| formula | space group | theory | first phononic band gap edge ratio from a machine-learned interatomic potential (upper/lower, 1 when there is no gap) | zero-point energy from a machine-learned potential [meV/atom] | MLIP vibrational entropy S_vib at 298 K [J/(mol K)] |
|---|---|---|---|---|---|
| KNi3Ge2 | P63/mmc | a learned potential, harmonic, on a structure that the potential relaxed and DFT didn't | 1.04 | 30.5 | 209.4 |
| YMoSbO₇ | P2/c, #13 | PET-MAD, harmonic, on a structure that the potential relaxed and DFT didn't | 1.17 | 70.3 | 204 |
| Au2InSn2Si3 | P-3m1 | PET-MAD, harmonic, on a structure that the potential relaxed and DFT didn't | 1 | 33.0 | 304.8 |
| BaY₂O₄ | Pnma, #62 | a learned potential, harmonic, on a structure that the potential relaxed and DFT didn't | 1.05 | 52.8 | 160.3 |
| AlVO₃ | R3̄, #148 | a learned potential, harmonic, on a structure that the potential relaxed and DFT didn't | 1 | 81.3 | 65.0 |
| SrZnO | P4/nmm, #129 | PET-MAD, harmonic, on a structure that the potential relaxed and DFT didn't | 1 | 34.0 | 98.1 |
| Co₂Sn₂Ge | P3̄m1, #164 | PET-MAD, harmonic, on a structure that the potential relaxed and DFT didn't | 1 | 31.5 | 168.5 |
| Zr6Si | Fmmm | PET-MAD, harmonic, on a structure that the potential relaxed and DFT didn't | 1.06 | 29.8 | 242.9 |
| Ba₅OS₄ | R3̄m, #166 | a learned potential, harmonic, on a structure that the potential relaxed and DFT didn't | 1 | 26.0 | 387 |
| TiNb₃V₇Mo | R3m, #160 | a learned potential, harmonic, on a structure that the potential relaxed and DFT didn't | 1 | 37.0 | 341 |
| SrMg₄O₅ | Pmmn, #59 | PET-MAD, harmonic, on a structure that the potential relaxed and DFT didn't | 1 | 66.5 | 168 |
| CoOs₇Si₈ | Pm3̄m, #221 | a learned potential, harmonic, on a structure that the potential relaxed and DFT didn't | 1 | 43.7 | 413 |